First-principles data

HSE gives C20H28Cu3N4O16 (space group P-1, triclinic) a calculated band gap of 4.00 eV.